Calculated properties

According to SOGGA, Zr4MoN4 (I4/m, No. 87) has a cell volume (Z = 2) of 222.6 Å³. According to r2SCAN+rVV10, PtSeO4 (Cmcm, No. 63) has a cell volume (Z = 4) of 281.9 Å³. At the AM05 level, CrB-type niobium monoboride (Cmcm, No. 63) shows a cell volume of 89.44 Å³ and a number of atoms in the cell of 8. According to r2SCAN+rVV10, lanthanum iodide (LaI3) (P6_3/m, No. 176) has a cell volume (8 atoms) of 315.0 Å³. According to LDA, barium calcium tungstate (Ba2CaWO6) (C2/m, No. 12) has a cell volume of 283.6 Å³, a number of atoms in the cell of 20 and a volume per atom of 14.18 Å³. According to BEEF-vdW, Nb2Co2In (P4/mbm, No. 127) has a cell volume of 155.7 Å³ and a number of atoms in the cell of 10. According to PBEsol, MoSnO4 (Pmn21) has a cell volume of 141.4 Å³ and a number of formula units Z of 2. At the PBE level, TmNi4B4 (P42/n) shows a cell volume of 187.9 Å³, a number of formula units Z of 2 and a volume per atom of 10.44 Å³.